Simulation summary

InAlN2 [P3m1]
functional: r2SCAN+D4
volume of the conventional unit cell: 51.31 Å³
number of atoms in the cell: 4

Ge2Si [I4/mcm, tetragonal]
functional: DFT (LDA)
volume of the conventional unit cell (12 atoms): 207.5 Å³

Mg3Sc [Pm-3m, cubic]
functional: CHGNet 0.3.0 (machine-learned potential)
volume of the conventional unit cell (Z = 1): 92.34 Å³

Ta3Nb7 [C2/m, monoclinic]
functional: DFT-r2SCAN
volume of the conventional unit cell: 360.6 Å³
number of atoms in the cell: 20
volume per atom: 18.03 Å³